We ran PBE on Zn$_{8}$S$_{2}$Se$_{3}$Te$_{3}$ [No. 25] and found that its unit cell volume (16 atoms) is 351.5 Å³.
We ran r2SCAN on CaNbO2F3 [Cc] and found that its conventional cell volume is 419.2 Å³, its number of formula units Z is 4 and its volume per atom is 14.97 Å³.
When CuScOTe [No. 25] is calculated with r2SCAN, the unit cell volume (Z = 1) is 73.48 Å³.
When Ir$_{2}$RhTa [No. 123] is calculated with PET-OMAD-S (machine-learned potential), the conventional cell volume (4 atoms) is 57.95 Å³.
When SiC [No. 187] is calculated with PBEsol, the cell volume (2 atoms) is 17.99 Å³.
When Sc2Te3 [I41md] is calculated with MS1, the volume of the conventional unit cell is 893.5 Å³ and the number of atoms in the cell is 20.
When AlGaN$_{2}$ [No. 31] is calculated with PBE+D3(BJ), the unit cell volume is 87.69 Å³, the number of formula units Z is 2 and the volume per atom is 10.96 Å³.
When TiHfSrPbO$_{6}$ [No. 216] is calculated with PBE, the cell volume (Z = 4) is 530.7 Å³.
When rhombohedral GaLaO$_{3}$ is calculated with PET-OMAD-S (machine-learned potential), the unit cell volume (hexagonal axes, Z = 6) is 358.4 Å³ and the volume per atom is 11.95 Å³.
When CsCu2Sb [P4212] is calculated with vdW-DF3-opt2, the volume of the conventional unit cell (Z = 2) is 225.9 Å³.
We ran LAK on Mg$_{4}$Sb$_{2}$N [No. 139] and found that its unit cell volume (Z = 2) is 274.3 Å³.
When FeMn$_{2}$Ge [No. 40] is calculated with PBE, the unit cell volume (16 atoms) is 192.0 Å³.
When MoCuO$_{4}$-III is calculated with r2SCAN+U, the cell volume is 133.9 Å³ and the number of atoms in the cell is 12.
We ran r2SCAN on InCuSe$_{2}$ [No. 115] and found that its conventional cell volume is 98.36 Å³, its number of atoms in the cell is 4 and its volume per atom is 24.59 Å³.
We ran LDA on LuSc3S4F4 [I4mm] and found that its unit cell volume is 321.3 Å³ and its number of atoms in the cell is 24.
We ran r2SCAN on NbTi$_{4}$Ge$_{3}$ [No. 162] and found that its volume of the conventional unit cell is 261.8 Å³, its number of atoms in the cell is 16 and its volume per atom is 16.36 Å³.
We ran r2SCAN on Co10GaB3 [Fm-3m] and found that its cell volume is 1111 Å³ and its number of atoms in the cell is 112.
We ran r2SCAN+rVV10 on HgCuRbCl$_{4}$ [No. 11] and found that its volume of the conventional unit cell is 352.0 Å³, its number of atoms in the cell is 14 and its volume per atom is 25.14 Å³.
We ran r2SCAN on Cs2Rh2NiS4 [Fmmm] and found that its conventional cell volume is 924.0 Å³, its number of atoms in the cell is 36 and its volume per atom is 25.67 Å³.
When Mn$_{2}$Li$_{2}$OF$_{6}$ [No. 2] is calculated with r2SCAN+U, the unit cell volume is 235.2 Å³ and the number of formula units Z is 2.
When TcNaRb$_{2}$O$_{4}$ [No. 82] is calculated with r2SCAN+D3(BJ), the cell volume (16 atoms) is 286.3 Å³.
When HgTa$_{8}$ [No. 139] is calculated with PBEsol, the unit cell volume is 322.5 Å³ and the number of atoms in the cell is 18.
We ran r2SCAN on Ga$_{23}$Zn$_{24}$SbO$_{24}$N$_{24}$ [No. 8] and found that its cell volume V is 2262 Å³ and its number of formula units Z is 2.
When Sr2NaAuO4 [P4/mmm] is calculated with r2SCAN, the unit-cell volume is 118.4 Å³ and the number of atoms in the cell is 8.
We ran r2SCAN+rVV10 on In$_{2}$TeSe$_{5}$ [No. 1] and found that its cell volume is 1380 Å³ and its number of formula units Z is 6.
We ran PBE on antifluorite Mg2Ge [Fm-3m] and found that its volume of the unit cell (Z = 4) is 263.8 Å³ and its volume per atom is 21.98 Å³.
When cubic BaF2 [Fm-3m] is calculated with PBEsol, the volume of the unit cell (Z = 4) is 230.5 Å³ and the volume per atom is 19.21 Å³.
When ReNa$_{2}$RbO$_{4}$ [No. 82] is calculated with r2SCAN, the cell volume V (Z = 2) is 266.5 Å³.
When ScLaSi$_{2}$O$_{7}$ [No. 5] is calculated with PBE, the volume of the unit cell (22 atoms) is 287.4 Å³ and the volume per atom is 13.06 Å³.
We ran r2SCAN on Ti$_{5}$Ge$_{4}$ [No. 62] and found that its volume of the unit cell is 574.9 Å³ and its number of formula units Z is 4.
When ZnCu$_{2}$Sr$_{2}$O$_{2}$Se$_{2}$ [No. 139] is calculated with PBEsol, the volume of the conventional unit cell is 295.3 Å³, the number of atoms in the cell is 18 and the volume per atom is 16.41 Å³.
When Ga$_{2}$PN [No. 115] is calculated with r2SCAN+D4, the unit-cell volume (Z = 2) is 121.7 Å³.